Computed values

We ran r²SCAN on CrPd2Se2 (space group Ibam, orthorhombic) and found that its net magnetic moment is 0.0 μB/atom.